We ran r2SCAN+D3(BJ) on a nanosheet of GaSF (Pnnm, No. 58) (1L) and found that its surface electron affinity (EA) is 4.4 eV.